Formula & Symmetry & Theory & Result & measured \\
\hline
Ag$_{2}$Si$_{4}$O$_{9}$ & P1 & DFT (r2SCAN) & D$_{calc}$ 3.41 g/cm^3; E$_{coh}$ 5.73 eV atom⁻¹ & - \\
Mg3Hg2 & P4/mbm & DFT (r2SCAN) & D$_{calc}$ 7.28 g/cm^3; energy above the convex hull of competing phases 29 meV atom⁻¹; E$_{coh}$ 1.41 eV atom⁻¹; electronic DOS g(E$_{F}$) 0.31 per eV per atom & - \\
RuCu2Be3 & P-3m1 & DFT (r2SCAN) & D$_{calc}$ 7.13 g/cm^3; E$_{coh}$ 4.44 eV atom⁻¹; electronic DOS g(E$_{F}$) 0.36 per eV per atom & - \\
CsPd4As2 & R-3m & DFT (r2SCAN) & D$_{calc}$ 7.68 g/cm^3; energy above the convex hull of competing phases 42 meV atom⁻¹; E$_{coh}$ 3.67 eV atom⁻¹; electronic DOS g(E$_{F}$) 0.59 per eV per atom & - \\
LiCuIn2Se4 & I-4 & DFT (r2SCAN) & D$_{calc}$ 5.05 g/cm^3; energy above the convex hull of competing phases 4 meV atom⁻¹; E$_{coh}$ 3.35 eV atom⁻¹ & - \\
Pd$_{2}$HgSn$_{3}$ & R3m & DFT (r2SCAN) & D$_{calc}$ 9.54 g/cm^3; E$_{coh}$ 3.37 eV atom⁻¹; electronic DOS g(E$_{F}$) 0.339 per eV per atom & - \\
EuOs2B2 & Fddd & DFT (r2SCAN) & D$_{calc}$ 12.28 g/cm^3; energy above the convex hull of competing phases 7 meV atom⁻¹; E$_{coh}$ 6.53 eV atom⁻¹; electronic DOS g(E$_{F}$) 0.82 per eV per atom & - \\
Cs3TiCl4F2 & I4/mmm & DFT-PBE & D$_{calc}$ 3.20 g/cm^3; energy above the convex hull of competing phases 13 meV atom⁻¹; E$_{coh}$ 3.87 eV atom⁻¹ & - \\
KCN (potassium cyanide) & Imm2 & DFT (r2SCAN) & D$_{calc}$ 1.59 g/cm^3; energy above the convex hull of competing phases 123 meV atom⁻¹; E$_{coh}$ 4.79 eV atom⁻¹ & KCN (cubic, Fm-3m): density = 1.52 g/cm³ \\
Tl$_{2}$Se$_{4}$Cl & C2 & r²SCAN+rVV10 & D$_{calc}$ 5.99 g/cm^3; energy above the convex hull of competing phases 51 meV atom⁻¹; E$_{coh}$ 2.81 eV atom⁻¹ & - \\
NaHSO4·H2O & Cc & r²SCAN+rVV10 & D$_{calc}$ 2.22 g/cm^3; energy above the convex hull of competing phases -1 meV atom⁻¹; E$_{coh}$ 4.03 eV atom⁻¹ & density = 2.1 g/cm³ (monoclinic) \\
Li$_{2}$NiFe$_{3}$F$_{12}$ & P321 & r²SCAN+U & D$_{calc}$ 4.03 g/cm^3; energy above the convex hull of competing phases 1 meV atom⁻¹ & - \\
InAl$_{2}$As$_{3}$ & P3m1 & DFT-PBEsol & D$_{calc}$ 4.428 g/cm^3; average nearest-neighbor distance 2.482 Å; lattice parameter along the a axis 4.111 Å; c-axis length 10.08 Å; average distance from the In site to its 4 nearest neighbors 2.590 Å & - \\
MnAu$_{4}$ & I4/m & DFT (r2SCAN) & D$_{calc}$ 16.42 g/cm^3; energy above the convex hull of competing phases -19 meV atom⁻¹; E$_{coh}$ 3.58 eV atom⁻¹; electronic DOS g(E$_{F}$) 0.29 per eV per atom & density = 16.7 g/cm³ (ordered tetragonal) \\
AlCrF5 & P-1 & r²SCAN+U & D$_{calc}$ 3.17 g/cm^3; energy above the convex hull of competing phases 35 meV atom⁻¹ & - \\
Cs$_{2}$LiTlF$_{6}$ & P$\bar{3}$m1 & DFT (r2SCAN) & D$_{calc}$ 5.16 g/cm^3; energy above the convex hull of competing phases 44 meV atom⁻¹; E$_{coh}$ 3.68 eV atom⁻¹ & - \\